Calculated properties

crystal; space group; method; result
NiPdPt2; R-3m; r²SCAN; "unit cell volume (hexagonal axes) 171.5 Å³; number of atoms in the cell 12; volume per atom 14.29 Å³"
NaTaF6; Fm-3m; r²SCAN; "unit cell volume (32 atoms) 576.6 Å³; volume per atom 18.02 Å³"
CePd3Ga2; P6/mmm, No. 191; GGA-PBE; "unit cell volume 110.6 Å³; number of formula units Z 1"
Bi10Te3; R-3m, No. 166; r²SCAN; unit cell volume (hexagonal axes, Z = 3) 1425 Å³